According to r2SCAN meta-GGA, the 193Ir Mössbauer parameters of BaIr2B2 [Fddd] has an Ir Mössbauer shift δ (w.r.t. Ir metal) of 0.96 mm/s.

According to r2SCAN meta-GGA, Zn4Ga5Al2 [Immm] has a CIELAB lightness L* of 94, a CIE a* of 0.00, a colour coordinate b* of -1 and a colour coordinate C* (CIELAB) of 1.

At the DFT (PBEsol) level, ordered LaTe0.5S0.5 [R-3m] shows a formation energy per atom of -1.93 eV per atom.

According to HSE06+SOC, In0.0625Al0.875Ga0.0625Sb/Al0.0625Ga0.9375Sb on GaSb(001) has a conduction-band edge of Al0.0625Ga0.9375Sb above that of In0.0625Al0.875Ga0.0625Sb of -0.395 eV, a valence-band edge of In0.0625Al0.875Ga0.0625Sb above that of Al0.0625Ga0.9375Sb of -0.337 eV, a calculated energy gap of In0.0625Al0.875Ga0.0625Sb of 1.37 eV and a calculated energy gap of Al0.0625Ga0.9375Sb of 0.640 eV.

At the r2SCAN+rVV10 level, Sr2PdP [P2_1/m] shows a net spin moment of 0.03 Bohr magnetons per atom.

At the r2SCAN meta-GGA level, PdPtZn6 [Fmmm] shows a Pd 4d orbital occupancy per atom of 9.6, a centre of gravity of the occupied Pd 4d states with respect to the Fermi energy of -3.45 eV, a Pt 5d orbital occupancy per atom of 9.4, a centre of gravity of the occupied Pt 5d states with respect to the Fermi energy of -3.61 eV, a Zn 3d orbital occupancy per atom of 10 and a centre of gravity of the occupied Zn 3d states with respect to the Fermi energy of -7.77 eV.

At the r2SCAN meta-GGA level, CrRh4Pt4 [I4/mmm] shows a mean Bader charge on chromium atoms of 1.14 e, a mean Bader charge on rhodium atoms of 0.03 e and a mean Bader charge on platinum atoms of -0.31 e.

At the SevenNet-l3i5+D3(BJ) (machine-learned potential) level, alpha-arsenic(III) telluride [C2/m] ([001] axis strained uniaxially by -4.5%) shows a minimum optical phonon frequency ω_min at the Γ point (imaginary modes negative) of 37.56 cm⁻¹.

According to HSE06 hybrid DFT, the (100) surface of CuAu-ordered GaAs0.5P0.5 [P-4m2] (outermost layer GaP, subsurface GaAs, from the bulk band edges) has an E_vac − E_CBM of 3.59 eV.

According to r2SCAN meta-GGA, TmPdSn [P-62m] has an unscreened plasma frequency of 3.29 eV, a Fermi velocity vF (rms) of 5.09 ×10⁵ m/s, a resistivity–mean free path product (ρλ) of 23.8 ×10⁻¹⁶ Ω m², a lowest free-carrier plasma energy of 2.73 eV, a largest principal plasma frequency of 4.20 eV and a resistivity scaling figure of merit ρλ for the best axis of 14.6 ×10⁻¹⁶ Ω m².

At the r2SCAN meta-GGA level, La2MgP2 [P4/mbm] shows a wavelength at the reflectance minimum of 430 nm and a R at the reflectance dip of 35 %.

According to r2SCAN meta-GGA, MgFe4Sn6 [I-42m] has a nearest-neighbour spacing d(Fe–Fe) of 2.50 Å, a shortest Fe–Sn distance of 2.60 Å and a shortest Mg–Sn distance of 3.11 Å.

At the r2SCAN+rVV10 level, Pa2N3Cl [C2/m] (T = 600 K) shows a median heat-carrier MFP of 17 nm, a median group velocity vg of the heat carriers of 2.4 km s⁻¹ and a thermal-conductivity-weighted median phonon lifetime of 6.5 ps.

At the r2SCAN meta-GGA level, LaPdZn2Si [I4mm] shows a (ρλ)_c of 14.43 10⁻¹⁶ Ω m².

At the DFT-LDA level, Nb2Co4Al3 [P-3m1] (remark: doubtful) shows a MAE (positive for easy axis) of 0.002 meV atom⁻¹, a magnetocrystalline anisotropy constant K (K > 0 for an easy axis) of 0.026 MJ/m³ and an orbital moment of the most magnetic element of 0.017 μB.

At the DFT (PBEsol) level, MgZn4Te5 [I-4m2] shows a minimum optical phonon frequency ω_min at the Γ point (imaginary modes negative) of 35.64 cm⁻¹, a relative permittivity εr (electronic contribution, averaged over directions) of 8.250 and a polarization-averaged long-wavelength refractive index of 2.872.

According to r2SCAN+rVV10, SrTeS3 [Pna2_1] has a second-order elastic constant C11 of 56.3 GPa, a second-order elastic constant C12 of 22.6 GPa, a second-order elastic constant C13 of 22.6 GPa, a second-order elastic constant C22 of 41.9 GPa, a second-order elastic constant C23 of 22.8 GPa and a second-order elastic constant C33 of 57.5 GPa.

At the r2SCAN meta-GGA level, Zr21S8 [I4/m] shows a formation energy per atom of -0.98 eV per atom.

At the r2SCAN meta-GGA level, GaAs on Ge(110) with Sb incorporated on Ge sites at the interface (1.46 x 10^14 cm^-2) shows an energy of segregation from the germanium interior to the interface of -0.04 eV.

At the DFT (PBEsol) level, ordered Sr0.5Ca0.5O [R-3m] shows a cell volume per atom of 15.2 A^3/atom.

According to HSE06 hybrid DFT, IrPSe [P2_13] has a calculated direct gap Eg^dir of 2.75 eV.

At the HSE06 hybrid DFT level, SrCa4MgO6 [C2/m] shows a calculated minimum direct band gap of 5.737 eV and a median photon energy of the optical transitions of 11.18 eV.

According to r2SCAN meta-GGA, SrPt2In2 [I4/mmm] has an unscreened plasma frequency of 5.82 eV, a Fermi velocity vF (rms) of 7.74 ×10⁵ m/s, a resistivity–mean free path product (ρλ) of 11.9 ×10⁻¹⁶ Ω m², a lowest free-carrier plasma energy of 5.46 eV, a largest principal plasma frequency of 5.99 eV and a resistivity scaling figure of merit ρλ for the best axis of 10.8 ×10⁻¹⁶ Ω m².

According to r2SCAN+rVV10, a film of niobium nitride (10-12) [P-6m2] on strontium stannate (010) [Pnma], coincidence cell 2 has a shortest distance across the interface of 2.01 Å and an interface dipole (ID) of 0.671 eV.

At the r2SCAN+U+rVV10 level, C3H3LiMnO6 [P213] shows an electron effective mass m* of 30.00 m0.

According to r2SCAN meta-GGA, NaTl2RuF6 [Fm-3m] has a local magnetic moment on F of 0.00 μB.

According to SCAN, Nb2WMo [P4mm] has a density of states N(E) averaged over approximately EF ± 0.2 eV of 0.564 states/eV per atom and an average Fermi velocity of 7.701 10⁵ m/s.

According to r2SCAN meta-GGA, SrTiRuP2 [I-4m2] has a B0 of 88 GPa.

At the PET-OMATPES (a learned potential that was trained on r2SCAN), at its own relaxed structure and not DFT's level, Pd2HfGa [Fm-3m] shows a formation energy per atom of -0.75 eV per atom.

At the r2SCAN meta-GGA level, the (010) surface of calcium orthosilicate [P2_1/c] (outermost layer Ca, subsurface O, O, Ca and O, from the bulk band edges) shows an E_vac − E_CBM of -0.39 eV.

At the HSE06 hybrid DFT level, HfTiGe2O8 [I-4] (+0.8% isotropic strain within the (001) plane) shows a calculated E_gap of 4.20 eV.

According to r2SCAN+SOC, Pt2CoGe [Fmmm] has a Co orbital magnetic moment (spin quantization axis along b) of 0.038 μB and an orbital moment of Ge for a-axis magnetisation of 0.001 μB.